Calculated properties

## Cs₃Pm(PO₄)₂ [#164]
DFT-r2SCAN results
enthalpy of formation: -2.76 eV per atom

## CdGeTeO₆ [#149]
DFT (LDA) results
enthalpy of formation: -1.64 eV per atom

## Ti2VAl2 [Amm2]
DFT-r2SCAN results
enthalpy of formation: -0.30 eV per atom

## Cd2ZnHgTe4 [Pmm2]
DFT (LDA) results
remark: doubtful: it includes the strain energy of another functional's geometry
enthalpy of formation: -0.31 eV per atom

## Dy3LuO6 [Ia-3]
DFT-r2SCAN results
enthalpy of formation: -3.90 eV per atom

## Tl₂GeBr₄ [#12]
r2SCAN+rVV10 results
enthalpy of formation: -0.78 eV per atom

## Ti3VSi2N2 [P-3m1]
DFT-r2SCAN results
enthalpy of formation: -1.20 eV per atom

## SrCu₂GeS₄ [#152]
DFT-HSE06 results
enthalpy of formation: -0.94 eV per atom

## Sr₃AtO₇ [#8]
DFT-r2SCAN results
enthalpy of formation: -1.81 eV per atom

## In₂AlGa₂As₄Bi [#20]
SCAN results
remark: doubtful: it includes the strain energy of another functional's geometry
enthalpy of formation: -0.26 eV per atom

## N₂IBrCl₂ [#2]
HSE06+D3(BJ) results
enthalpy of formation: -0.21 eV per atom

## Rb₂NiPbO₄ [#10]
DFT-r2SCAN results
enthalpy of formation: -1.23 eV per atom

## SrNiP [#198]
DFT-r2SCAN results
enthalpy of formation: -0.95 eV per atom

## Pd6AuZn [C2/m]
DFT-r2SCAN results
enthalpy of formation: -0.21 eV per atom

## Tl₃WO₇ [#63]
DFT-r2SCAN results
enthalpy of formation: -1.33 eV per atom

## antiperovskite Ca₃SnO
DFT-HSE06 results
enthalpy of formation: -1.68 eV per atom